Simulation summary

When Li2Ag2Bi2NiO8 (space group P2/m, No. 10) is calculated with r²SCAN+U, the conventional cell volume is 227.1 Å³ and the number of atoms in the cell is 15. We ran r²SCAN+rVV10 on I2Cl (space group C2, No. 5) and found that its cell volume V is 447.4 Å³ and its number of atoms in the cell is 12.